Calculated properties

Within r2SCAN+rVV10, a BaO2(001)/TiS3(001) stack is found to have a separation work of 0.380 J/m2, a shortest interatomic distance across the interface of 2.95 angstrom and an interface dipole barrier of -0.503 eV.
Within r2SCAN meta-GGA, Nb3VSe6 (space group P6_322, #182) is found to have an incompressibility of 81 GPa.